Calculated properties

With HSE, we obtain for the Ga_Hf–Sc_Hf pair in HZO (HfZrO4) (space group Pc) (compositionally ordered alloy) (remark: the host may rearrange around Ga_Hf–Sc_Hf(0)) a transition level (−2/0) above Ev of 1.29 eV and a transition level (−2/0) below Ec of 4.30 eV.

Calculations on S_Tl in thallium bismuth sulfide (TlBiS2) (space group R-3m) with HSE (remark: further charges may be stable) yield a donor level (0/+1) above Ev of 0.83 eV and a donor level (0/+1) below Ec of 0.00 eV.

With HSE, we obtain for Lu_Ta in lutetium tantalate (LuTaO4) (space group I4_1/a) (remark: further charges may be stable) a transition level (−2/0) above Ev of 1.13 eV and a transition level (−2/0) below Ec of 4.88 eV.

Calculations on U_i in potassium uranate (K2UO4) (space group I4/mmm) with HSE (remark: further charges may be stable) yield a transition level (0/+2) above Ev of 2.30 eV and a transition level (0/+2) below Ec of 1.62 eV.

Calculations on the V_W–V_W pair in 2H-tungsten diselenide with HSE (remark: the host may rearrange around v_W–v_W(-1)) yield an acceptor level (−1/0) above Ev of 0.63 eV, an acceptor level (−1/0) below Ec of 0.82 eV, a double acceptor level (−2/−1) above Ev of 0.80 eV and a double acceptor level (−2/−1) below Ec of 0.65 eV.

With r²SCAN, we obtain for the Ga_Si–Ga_Si pair in zincblende SiGe (compositionally ordered alloy) a double acceptor level (−2/−1) above Ev of 0.22 eV.

With r2SCAN+rVV10 with HSE06 band edges, we obtain for interstitial Hg in MgHgSe2 (space group P-4m2) (remark: further charges may be stable) a double donor level (+1/+2) above Ev of 1.47 eV, a double donor level (+1/+2) below Ec of 0.04 eV, a donor level (0/+1) above Ev of 1.48 eV and a donor level (0/+1) below Ec of 0.03 eV.

With HSE, we obtain for Y_i in IrY3O6 (space group R-3) a double donor level (+1/+2) above Ev of 0.62 eV, a double donor level (+1/+2) below Ec of 3.23 eV, a donor level (0/+1) above Ev of 0.84 eV, a donor level (0/+1) below Ec of 3.02 eV, an acceptor level (−1/0) above Ev of 1.50 eV and an acceptor level (−1/0) below Ec of 2.35 eV.

Calculations on V_Te in Nb3Sb2Te5 (space group I-43m) (8c (0.34, 0.34, 0.34)) with r2SCAN with HSE06 band edges yield a double donor level (+1/+2) above Ev of 0.22 eV, a double donor level (+1/+2) below Ec of 1.03 eV, a donor level (0/+1) above Ev of 0.57 eV, a donor level (0/+1) below Ec of 0.68 eV, an acceptor level (−1/0) above Ev of 0.86 eV and an acceptor level (−1/0) below Ec of 0.39 eV.

With r2SCAN with HSE06 band edges, we obtain for V_Nb in NbTa3Li4O12 (space group R3) a transition level (−5/0) above Ev of 2.13 eV and a transition level (−5/0) below Ec of 3.05 eV.

With HSE, we obtain for Si on Sb's site in BaNbSbO6 (space group P-31c) a donor level (0/+1) above Ev of 1.35 eV, a donor level (0/+1) below Ec of 2.85 eV, an acceptor level (−1/0) above Ev of 1.44 eV and an acceptor level (−1/0) below Ec of 2.76 eV.

With r2SCAN with HSE06 band edges, we obtain for Tm_i in perovskite TmLaO3 (remark: 4f levels left out) a triple donor level (+2/+3) above Ev of 4.63 eV, a triple donor level (+2/+3) below Ec of 1.81 eV, a double donor level (+1/+2) above Ev of 4.89 eV, a double donor level (+1/+2) below Ec of 1.56 eV, a donor level (0/+1) above Ev of 5.04 eV and a donor level (0/+1) below Ec of 1.41 eV.

With r²SCAN, we obtain for the Mg_Si–O_C pair in 4H-silicon carbide (remark: at or just beyond a band edge in HSE06) a double donor level (+1/+2) above Ev of -0.35 eV.

With DD-RSH-CAM, we obtain for La on Ca's site in BaCa5Te6 (space group C2/m) (site 4g at 0 0.33 0) (remark: further charges may be stable) a donor level (0/+1) above Ev of 2.42 eV and a donor level (0/+1) below Ec of 0.26 eV.

Calculations on Sn on In's site in InAl2Sb3 (space group Cc) with HSE yield a donor level (0/+1) above Ev of 1.34 eV, a donor level (0/+1) below Ec of 0.28 eV, an acceptor level (−1/0) above Ev of 1.52 eV and an acceptor level (−1/0) below Ec of 0.10 eV.

Calculations on Si on V's site in V2O3(SeO3)2 (space group P21/c) (site 4e at 0.04 0.17 0.43) with r2SCAN+rVV10 with HSE06 band edges (remark: further charges may be stable) yield a transition level (−1/+1) above Ev of 1.29 eV and a transition level (−1/+1) below Ec of 2.01 eV.

Calculations on the Te_Si–Zn_Si pair in silicon (Si) with HSE yield a donor level (0/+1) above Ev of 0.03 eV and a donor level (0/+1) below Ec of 1.12 eV.

Calculations on P on Se's site in Sr2Si2Se5 (space group P21/c) (site 4e at 0.09 0.08 0.94) with r2SCAN+rVV10 with HSE06 band edges yield a donor level (0/+1) above Ev of 0.85 eV, a donor level (0/+1) below Ec of 2.00 eV, an acceptor level (−1/0) above Ev of 0.89 eV and an acceptor level (−1/0) below Ec of 1.96 eV.

Calculations on Ir vacancy in MgTa2Ir3Sb3 (space group Cc) (site 4a at 0.36 0.41 0.11) with HSE yield a donor level (0/+1) above Ev of 1.28 eV and a donor level (0/+1) below Ec of 0.24 eV.

With r2SCAN with HSE06 band edges, we obtain for In_i in InY3O6 (space group R-3) a triple acceptor level (−3/−2) above Ev of 4.69 eV and a triple acceptor level (−3/−2) below Ec of 0.51 eV.

With HSE, we obtain for Cl_S in anorpiment (arsenic trisulfide) (space group P-1) (2i site at (0.31, 0.78, 0.62)) a donor level (0/+1) above Ev of 1.10 eV, a donor level (0/+1) below Ec of 1.54 eV, an acceptor level (−1/0) above Ev of 1.59 eV and an acceptor level (−1/0) below Ec of 1.05 eV.

With HSE, we obtain for Cl on O's site in Y2Mo4O15 (space group P21/c) (site 4e at 0.28 0.65 0.08) a donor level (0/+1) above Ev of 3.45 eV and a donor level (0/+1) below Ec of 1.35 eV.

With HSE, we obtain for the S_O–O_i pair in β-gallium oxide (remark: S_O–O_i(+4) can rearrange into a lower defect; S_O–O_i(+4) may not be converged; S_O–O_i(+2) has rearranged away from the named sites; the host may rearrange around S_O–O_i(+4)) a transition level (+2/+4) above Ev of 0.33 eV and a transition level (+2/+4) below Ec of 3.85 eV.

With r2SCAN with HSE06 band edges, we obtain for Ge vacancy in La2MgGeO6 (space group R-3) (remark: further charges may be stable) a transition level (+3/+4) above Ev of 0.66 eV, a transition level (+3/+4) below Ec of 5.34 eV, a triple donor level (+2/+3) above Ev of 1.10 eV, a triple donor level (+2/+3) below Ec of 4.90 eV, a transition level (0/+2) above Ev of 1.37 eV and a transition level (0/+2) below Ec of 4.63 eV.